DFT results

| Formula | Symmetry | Functional | Result |
|---|---|---|---|
| tetragonal Sr2ZrTiO6 (strontium zirconium titanium oxide) | P4/mbm, tetragonal | rigid-ion Morse (force field) | conventional cell volume 262.2 Å³; number of formula units Z 2 |
| monoclinic Zn4CdSSe2Te2 | Cm, monoclinic | Stillinger-Weber (force field) | conventional cell volume (20 atoms) 507.5 Å³ |
| Zr3BeO | Cmcm | r2SCAN meta-GGA | conventional cell volume 318.2 Å³; number of atoms in the cell 20 |
| tetragonal BiZnNbO6 (bismuth zinc niobium oxide) | P-42_1m, tetragonal | r2SCAN meta-GGA | conventional cell volume (Z = 2) 219.4 Å³; volume per atom 12.19 Å³ |
| vacancy-ordered double perovskite Cs2SnCl6 | - | DFT-LDA | conventional cell volume 1007 Å³; number of formula units Z 4 |
| orthorhombic ScNbMoGa intermetallic | Cmm2, orthorhombic | r²SCAN+SOC | conventional cell volume (Z = 2) 140.7 Å³ |
| trigonal Mo2SbAs3Te4 | P3m1, trigonal | r²SCAN+rVV10 | conventional cell volume 538.8 Å³; number of atoms in the cell 20; volume per atom 26.94 Å³ |
| Sr2PdInO6 | P21/c | r2SCAN meta-GGA | conventional cell volume 262.0 Å³; number of formula units Z 2 |
| cubic CaY2O4 (calcium yttrium oxide) | Fd-3m, cubic | HSE06 hybrid DFT | conventional cell volume (Z = 8) 881.3 Å³; volume per atom 15.74 Å³ |
| Sr2HfNbO6 | P4/mmm | r2SCAN meta-GGA | conventional cell volume 135.9 Å³; number of formula units Z 1; volume per atom 13.59 Å³ |
| Na3Nb3O6(BO3)2 | Cm | r2SCAN meta-GGA | conventional cell volume (80 atoms) 954.4 Å³ |
| monoclinic In2Ge2O7 | - | SCAN+rVV10 | conventional cell volume 283.7 Å³; number of formula units Z 2 |
| monoclinic Hf2CoAl4 intermetallic | Cm, monoclinic | DFT (PBEsol) | conventional cell volume 228.0 Å³; number of atoms in the cell 14 |
| hexagonal Hf4GeAlC2 | P-6m2, hexagonal | SevenNet-l3i5 (machine-learned potential) | conventional cell volume (Z = 1) 131.9 Å³ |
| trigonal Ga3AlAs2Sb2 | P3m1, trigonal | DFT-LDA | conventional cell volume 200.0 Å³; number of formula units Z 1 |
| tetragonal Ta6VCrMn8 intermetallic | I4/mmm, tetragonal | DFT (PBEsol) | conventional cell volume 422.6 Å³; number of atoms in the cell 32 |
| hexagonal AlIn2GaO6 (aluminum indium gallium oxide) | P-6m2, hexagonal | MACE-MPA-0 (machine-learned potential) | conventional cell volume 116.3 Å³; number of formula units Z 1 |
| BaMgGe | P213 | r2SCAN meta-GGA | conventional cell volume 383.8 Å³; number of atoms in the cell 12 |
| rhombohedral Ba2AuN (barium gold nitride) | R-3m, rhombohedral | r²SCAN+rVV10 | conventional cell volume (hexagonal axes, Z = 3) 330.5 Å³ |
| monoclinic CdZn3Se2Te2 | Pm, monoclinic | r2SCAN meta-GGA | conventional cell volume (8 atoms) 215.6 Å³ |
| cubic MgTi3N4 (magnesium titanium nitride) | Pm-3m, cubic | r2SCAN meta-GGA | conventional cell volume (Z = 1) 75.84 Å³ |
| corundum-type Mg4Ta2O9 | - | r²SCAN+rVV10 | conventional cell volume (Z = 2) 320.4 Å³; volume per atom 10.68 Å³ |
| MnAl3Sb3Se | R3m | HSE06 hybrid DFT | conventional cell volume (hexagonal axes, Z = 6) 1374 Å³ |
| rhombohedral Cs3Rb2CuBiSb | R3m, rhombohedral | BEEF-vdW | conventional cell volume (hexagonal axes) 1127 Å³; number of formula units Z 3 |